First-principles data

| formula | space group | system | theory | remark | result |
|---|---|---|---|---|---|
| platinum aluminum telluride Pt$_{5}$AlTe$_{2}$ | I4/mmm | spin-orbit: if heavy | the Boltzmann equation for a metal (r2SCAN, scaled by Ziman's formula, with PBEsol's spin-orbit correction) | - | ρ$_{ph}$(77 K) from Ziman's formula (r2SCAN, with any SOC correction) 15.51 micro-ohm cm |
| rubidium iron oxide RbFe$_{3}$O$_{5}$ | Fm$\bar{3}$ | - | r2SCAN+U | - | modulus of rigidity (G) 30 GPa; E 76 GPa |
| niobium telluride Nb$_{3}$Te$_{2}$ | I4/mmm | - | PBEsol + SOC | - | dimensionless electron–phonon coupling (EPC) strength λ 0.43; percentage of the electron-phonon coupling constant λ from the three lowest branches 26 %; SC transition temperature (Tc) 0.45 K; T$_{c}$ (anisotropic) 0.55 K; Tc (McMillan) 0.53 K; Allen-Dynes superconducting critical temperature 0.54 K |
| Mg$_{x}$Zn$_{1-x}$O (x = 0.3125)/ZnO heterojunction, (0001) orientation, at the in-plane lattice constant of ZnO | - | - | HSE06 + SOC | this method failed a lab check: barrier for holes | valence-band edge of Mg$_{0.3125}$Zn$_{0.6875}$O above that of ZnO -0.242 eV |
| FeP4O11 | P-1 | - | r2SCAN+U shifted to the HSE06 gap | - | refractive index extrapolated to infinite wavelength 1.61; high-frequency relative permittivity 2.59; RI at 589 nm 1.62; Δn (long-wavelength limit) 0.018; Δn(589 nm) 0.019; Abbe number (ν$_{d}$) 67 |
| Al$_{4}$NAs$_{2}$P | R3m | - | DFT-HSE06 | - | heat of formation -0.5 eV/atom |
| ordered GeSe$_{0.875}$S$_{0.125}$ | P$\bar{1}$ | - | r2SCAN+rVV10 | - | V$_{zz}$ at the S nucleus -6.70 ×10²¹ V/m²; asymmetry parameter of the electric field gradient at S 0.03; absolute value of eQV_zz/h at the sulfur nucleus 11.2 MHz; max. NQR freq. (S) 5.62 MHz |
| La2Sc2O5 | Imma | - | DFT-r2SCAN | - | ε$_{2}$^inter(0.5 eV) 6.0; ε$_{2}$^inter(0.75 eV) 4.6; ε$_{2}$^inter(1 eV) 5.1; ε$_{2}$^inter(1.25 eV) 3.4; ε$_{2}$^inter(1.5 eV) 3.5; ε$_{2}$^inter(2 eV) 2.9 |
| β-La2WO6 | P212121 | interstitial La | r2SCAN with HSE06 band edges | further charges may be stable | number of unpaired electrons per defect of charge +3 0.00; number of unpaired electrons per defect of charge +2 1; number of unpaired electrons per defect of charge 0 1 |
| In2Se2S | C2/m | electrons | HSE06 + SOC | - | highest power factor normalised by the relaxation time at 300 K with a Seebeck coefficient of magnitude no less than 100 microvolts per K 1.7 ×10¹⁰ W/(m K² s); highest power factor normalised by the relaxation time at 600 K with a Seebeck coefficient of magnitude no less than 100 microvolts per K 16 ×10¹⁰ W/(m K² s) |
| intermetallic Au$_{4}$ZnBi | P4/mmm | - | DFT-r2SCAN | - | gold 5d density of states at the Fermi energy per eV per gold atom 0.070; zinc 3d density of states at the Fermi energy per eV per zinc atom 0.007; bismuth 6s density of states at the Fermi energy per eV per bismuth atom 0.017; bismuth 6p density of states at the Fermi energy per eV per bismuth atom 0.48 |
| InCdBiBr$_{4}$Cl$_{2}$ | C2 | - | rev-vdW-DF2 | doubtful: it includes the strain energy of another functional's geometry | heat of formation -1.0 eV/atom |